Computed values

formula & symmetry & theory & result & measured \\
\hline
AgTcO4Br & C2/m & r2SCAN & hull distance 38 meV/atom; cohesive energy per atom 4.13 eV/atom; density ρ 4.39 g/cm3 & - \\
Fr2OsO2F4 & C2/m & r2SCAN & hull distance 0.0 meV/atom; density ρ 6.87 g/cm3; SOC-corrected formation energy -2.223 eV/atom & - \\
Hg5In2Se8 & I-4m2 & r²SCAN+rVV10 & hull distance 9 meV/atom; cohesive energy per atom 2.44 eV/atom; density ρ 7.24 g/cm3; SOC-corrected formation energy -0.403 eV/atom & Hg5In2Se8 (cubic): density = 7.3918 g/cm³ (from X-ray lattice parameters) \\
SnGe3S4 & Pm & r²SCAN+rVV10 & hull distance 27 meV/atom; cohesive energy per atom 3.83 eV/atom; density ρ 4.40 g/cm3; SOC-corrected formation energy -0.327 eV/atom & - \\
tristrontium tellurate & P2_1/c & r2SCAN & hull distance 6 meV/atom; cohesive energy per atom 5.02 eV/atom; density ρ 5.42 g/cm3; SOC-corrected formation energy -2.545 eV/atom & - \\
cupric selenite & P2_1/c & r²SCAN+rVV10 & hull distance 18 meV/atom; cohesive energy per atom 3.89 eV/atom; density ρ 4.73 g/cm3 & - \\
Tl2ScNpS4 & P2/m & r²SCAN+rVV10 & hull distance 25 meV/atom; cohesive energy per atom 4.80 eV/atom; density ρ 6.81 g/cm3; SOC-corrected formation energy -1.450 eV/atom & - \\
Ba8CaB6N12 & Pm-3m & r2SCAN & hull distance 3 meV/atom; cohesive energy per atom 5.42 eV/atom; density ρ 4.60 g/cm3 & - \\
RbTa(AsO4)2 & C2/m & r2SCAN & hull distance 0.0 meV/atom; cohesive energy per atom 5.10 eV/atom; density ρ 4.48 g/cm3; SOC-corrected formation energy -2.000 eV/atom & - \\
Ca2PbF8 & C2/m & r2SCAN & hull distance 30 meV/atom; cohesive energy per atom 4.53 eV/atom; density ρ 4.62 g/cm3; SOC-corrected formation energy -3.231 eV/atom & - \\
C16H6F10N2 & P-1 & r²SCAN+rVV10 & hull distance 363 meV/atom; cohesive energy per atom 5.13 eV/atom; density ρ 1.96 g/cm3 & - \\
Rb4CdBr6 & R-3c & r²SCAN+rVV10 & hull distance 0.0 meV/atom; cohesive energy per atom 2.99 eV/atom; density ρ 3.98 g/cm3 & - \\
KMn2VCl8 & C2/m & r²SCAN+U+rVV10 & hull distance 83 meV/atom; density ρ 2.67 g/cm3 & - \\
CsRb2LaBr6 & P2_1/c & r²SCAN+rVV10 & hull distance 59 meV/atom; cohesive energy per atom 3.66 eV/atom; density ρ 3.73 g/cm3 & - \\
TlGeCl2F & P21/m & r²SCAN+rVV10 & hull distance 65 meV/atom; cohesive energy per atom 3.40 eV/atom; density ρ 4.43 g/cm3; SOC-corrected formation energy -1.377 eV/atom & - \\
NaOsAsO6 & C2 & r2SCAN & hull distance 50 meV/atom; cohesive energy per atom 4.56 eV/atom; density ρ 5.72 g/cm3; SOC-corrected formation energy -1.330 eV/atom & - \\
Cs4AgI2Cl & P2/m & r²SCAN+rVV10 & hull distance 104 meV/atom; cohesive energy per atom 2.70 eV/atom; density ρ 3.77 g/cm3; SOC-corrected formation energy -1.375 eV/atom & - \\
ZnMnGa4S8 & C2 & r2SCAN & hull distance 1 meV/atom; cohesive energy per atom 3.74 eV/atom; density ρ 3.64 g/cm3 & - \\
Sr3B2N4 & Pm-3m & r2SCAN & hull distance 7 meV/atom; cohesive energy per atom 5.38 eV/atom; density ρ 3.81 g/cm3 & Sr3B2N4 (α, cubic, Im-3m): density = 3.8 g/cm³ (calculated from X-ray cell) \\
Rb3Sr3IO8 & R-3m & r2SCAN & hull distance 49 meV/atom; cohesive energy per atom 4.00 eV/atom; density ρ 4.30 g/cm3; SOC-corrected formation energy -1.890 eV/atom & - \\
K2CeMnO4 & P2/m & r²SCAN+U & hull distance 50 meV/atom; density ρ 4.51 g/cm3 & - \\
Rb4Be3O5 & C2/c & r2SCAN & hull distance 0.0 meV/atom; cohesive energy per atom 4.54 eV/atom; density ρ 3.80 g/cm3 & - \\
Pb2Cu3O2(NO3)2(SeO3)2 & Cmc2_1 & r²SCAN+U+rVV10 & hull distance 19 meV/atom; density ρ 5.02 g/cm3; SOC-corrected formation energy -0.829 eV/atom & - \\
Cs2ThSnTe4 & P2/m & r²SCAN+rVV10 & hull distance 4 meV/atom; cohesive energy per atom 3.85 eV/atom; density ρ 5.67 g/cm3; SOC-corrected formation energy -1.169 eV/atom & - \\